Computed values

trigonal HfPt₂SSe₅ (P3m1, trigonal)
functional: LDA
computed E_gap: 0.2 eV

cubic Co₃PtN (Pm-3m, cubic), (001) plane strained biaxially by +2%
functional: HSE06
computed E_gap: 0.0 eV

CeIrSn3 (I4mm), on the lattice of CeIrGe3
functional: PBEsol
computed E_gap: 0.0 eV

rhombohedral Pb₂CdSnTe₄ (R3m, rhombohedral), at 1.5 GPa
functional: PBEsol
remark: doubtful: the gap is so narrow that the bands may be crossed or inverted
computed E_gap: 0.0 eV

monoclinic Mo(NH₃)F₆ (Cm, monoclinic)
functional: r²SCAN+rVV10
computed E_gap: 3.4 eV

chalcopyrite LiAlTe₂, with the lattice vectors of LiGaTe₂
functional: HSE06@PBE
computed E_gap: 3.0 eV

Co2PdPt (P4/mmm)
functional: r²SCAN
computed E_gap: 0.0 eV

triclinic In₂SiSeS₂ (P-1, triclinic)
functional: r²SCAN+rVV10
computed E_gap: 1.4 eV

orthorhombic AlAsO₄ (Cmmm, orthorhombic)
functional: HSEsol
computed E_gap: 3.9 eV

CaVₓSn₁₋ₓO₃ (x = 0.5) (Pnma, orthorhombic), substitutionally disordered alloy
functional: HSE06
computed E_gap: 2.6 eV

orthorhombic W₂PtIr (Amm2, orthorhombic), with the lattice vectors of W₂PtAg
functional: r²SCAN
computed E_gap: 0.0 eV

Ti₃C₂Ge MAX phase, (0001) plane strained biaxially by +1.6%
functional: optB88-vdW
computed E_gap: 0.0 eV
lab value: unstrained Ti3C2Ge (MAX phase, P63/mmc): band gap = 0 eV (a metal, no gap)

cubic ordered InSb₀.₂₅As₀.₇₅ (P-43m, cubic)
functional: HSE06
computed E_gap: 0.2 eV

orthorhombic LaCoSi₂ (Cmcm, orthorhombic)
functional: rVV10
computed E_gap: 0.0 eV

orthorhombic Ta₂Nb₂Mn₃Fe (Pmm2, orthorhombic), superlattice, 4/4 stacking
functional: PBEsol
computed E_gap: 0.0 eV

trigonal Tl₃MgNi₂F₉ (P-3m1, trigonal)
functional: HSE06
computed E_gap: 4.7 eV